Q: What does r²SCAN give for Fe3Co5 (Amm2)?
A: The energy above hull is 56 meV/atom, the cohesive energy is 4.81 eV/atom, the states at Fermi level is 0.66 per eV per atom, the unenhanced Sommerfeld coefficient is 12.48 mJ/(mol K²) and the density is 8.50 g/cm³.

Task: estimate the r²SCAN result for intermetallic NbFeNi₂ (P4/mmm).
Answer: energy above hull 119 meV/atom, cohesive energy 5.18 eV/atom, states at Fermi level 0.45 per eV per atom, unenhanced Sommerfeld coefficient 4.24 mJ/(mol K²) and density 8.97 g/cm³

Q: What does r²SCAN give for Mg2Pd2In (R-3m)?
A: The energy above hull is 28 meV/atom, the cohesive energy is 3.39 eV/atom, the states at Fermi level is 0.34 per eV per atom, the unenhanced Sommerfeld coefficient is 4.00 mJ/(mol K²) and the density is 7.22 g/cm³.

Q: What does r²SCAN give for BaIr2Cu (R3m)?
A: The energy above hull is 44 meV/atom, the cohesive energy is 5.27 eV/atom, the states at Fermi level is 0.49 per eV per atom, the unenhanced Sommerfeld coefficient is 4.60 mJ/(mol K²), the density is 10.6 g/cm³ and the formation energy with spin-orbit coupling is -0.231 eV/atom.